Computed values

GaGeH3CO3(0001) surface (space group P-31c) / r2SCAN+rVV10 / surface semi-local DFT electron affinity (EA): 1.80 eV / semilocal ionisation potential IP = E_vac − E_V: 6.15 eV
ZrSeS(0001) surface (space group P3m1) / r2SCAN+rVV10 / surface semi-local DFT electron affinity (EA): 5.26 eV / semilocal ionisation potential IP = E_vac − E_V: 6.21 eV